DFT results

At the DFT-PBE level, RbNbBr6 (C2/c) shows a volume of the unit cell of 1290 Å³ and a number of formula units Z of 4.

According to DFT-r2SCAN, LaGaO2S (P4mm) has a volume of the unit cell of 84.30 Å³ and a number of atoms in the cell of 5.

At the r²SCAN+U+rVV10 level, Cr2TaO6 (P2_1) shows a volume of the unit cell (Z = 2) of 185.6 Å³.

At the DFT-HSE06 level, LaPt (P6_3/mmc) shows a volume of the unit cell (4 atoms) of 106.5 Å³.

According to r²SCAN+rVV10, double perovskite Ba2SmSbO6 has a volume of the unit cell of 616.0 Å³, a number of atoms in the cell of 40 and a volume per atom of 15.40 Å³.

According to DFT-r2SCAN, LuLi2GaS4 (I-4) has a volume of the unit cell of 356.1 Å³, a number of atoms in the cell of 16 and a volume per atom of 22.26 Å³.

According to HSE06+D3(BJ), C5H4N2Se2 (P2_1/m) has a volume of the unit cell (Z = 2) of 303.2 Å³ and a volume per atom of 11.66 Å³.

According to r²SCAN+SOC, LuZn2 (P6/mmm) has a volume of the unit cell (Z = 1) of 55.62 Å³.

According to DFT-r2SCAN, PtSnS (Pmn2_1) has a volume of the unit cell of 121.1 Å³ and a number of formula units Z of 2.

According to r²SCAN+rVV10, PdNiGeSi (Pmc21) has a volume of the unit cell of 111.2 Å³, a number of formula units Z of 2 and a volume per atom of 13.91 Å³.

According to PBE+D2, Ni2AsSb (P-6m2) has a volume of the unit cell of 62.53 Å³ and a number of formula units Z of 1.

According to SOGGA, Ba5SnS6 (C2/m) has a volume of the unit cell of 722.3 Å³ and a number of atoms in the cell of 24.

According to Stillinger-Weber (force field), ordered Cd0.75Hg0.25Se0.5Te0.5 (P3m1) has a volume of the unit cell (8 atoms) of 245.2 Å³ and a volume per atom of 30.65 Å³.

According to r²SCAN+rVV10, gold(II) sulfate (Pbca) has a volume of the unit cell of 691.7 Å³, a number of formula units Z of 8 and a volume per atom of 14.41 Å³.

At the SOGGA level, InAl2P2As (Imm2) shows a volume of the unit cell (12 atoms) of 271.2 Å³.

At the DFT-PBE level, ordered Ga0.5Sc0.5N (Pmc2_1) shows a volume of the unit cell of 105.0 Å³ and a number of atoms in the cell of 8.

At the LDA+U level, SnSrTi2O6 (P4/mmm) shows a volume of the unit cell (Z = 1) of 117.4 Å³ and a volume per atom of 11.74 Å³.

According to MACE-MPA-0 (machine-learned potential), Ti3Co2NiSi3 (P3m1) has a volume of the unit cell of 130.5 Å³ and a number of formula units Z of 1.

According to r²SCAN+rVV10, CsMgGaF6 (Imma) has a volume of the unit cell of 528.8 Å³ and a number of formula units Z of 4.

At the DFT-PBEsol level, ScIn2AlN4 (Pmmm) shows a volume of the unit cell of 91.83 Å³ and a number of formula units Z of 1.

According to PET-MAD-S 1.6+D3(BJ) (machine-learned potential), beta-gallium(II) sulfide has a volume of the unit cell (Z = 4) of 169.9 Å³.

At the r²SCAN+rVV10 level, Ag3ThBr2Cl6 (C2/m) shows a volume of the unit cell (24 atoms) of 634.8 Å³.

At the BLYP level, BaIrNiCu (R3m) shows a volume of the unit cell (hexagonal axes, 12 atoms) of 271.8 Å³.

At the MS-B86bl level, TiN (P-6m2) shows a volume of the unit cell of 19.85 Å³ and a number of formula units Z of 1.